Computed values

1. Ru2CoPt4Ti [P4/mmm]: r²SCAN (remark: not the ground state) volume of the conventional unit cell (8 atoms) 114.8 Å³
2. HfPtS2Se2 [P2/m]: MACE-MPA-0+D3(BJ) (machine-learned potential) volume of the conventional unit cell 125.6 Å³, number of formula units Z 1